crystal  space group  system  theory  remark  computed band gap [eV]  experimental value
triclinic C14H11N2NdO11  P-1  -  HSE06 hybrid DFT  4f levels left out  3.81  -
tetragonal Mg6ZnVO8  P4/mmm  -  HSE06 hybrid DFT  -  2.23  -
orthorhombic AuGe4  Ccce  -1.2% biaxial strain in the (010) plane  HSE06 hybrid DFT  -  0.00  -
rhombohedral Na3Ca3ReO8  R-3m  -  HSE06 hybrid DFT  -  2.75  -
trigonal SrBi2O6  P-31m  on the r2SCAN structure  PBE0  -  3.49  band gap 1.93 eV (PbSb2O6 type)
orthorhombic Mg4Si7O18  Cccm  -  HSE06 hybrid DFT  -  5.63  -
orthorhombic In2Al2PAs3  Cmm2  +1.5% biaxial strain in the (001) plane  HSE03  -  1.49  -
rhombohedral AgScTe2  R3m  -  HSE06 hybrid DFT  -  0.93  -
cubic V4AlSe8  F-43m  -  GGA-PBEsol  -  0.00  -
tetragonal Ta4BN  I-4m2  -  HSE06 hybrid DFT  -  0.00  -
trigonal PbCdTeO6  P-31c  -  HSE06 hybrid DFT  -  2.19  -
tetragonal Ba3Sc2O5Br2  I4/mmm  -  an optimally tuned hybrid with spin-orbit coupling  -  5.91  -
tetragonal Ti3MoCuNi  I4/mmm  -  HSE06 hybrid DFT  -  0.00  -
hexagonal Zr2NS  P6_3/mmc  -  r2SCAN meta-GGA  -  0.00  -
tetragonal Ta4Mn(110) surface  I4/m  10.2 Å film  GGA-PBEsol  -  0.00  -
francisite (BiCu3O2(SeO3)2Cl)  -  -  r2SCAN+rVV10  -  1.05  -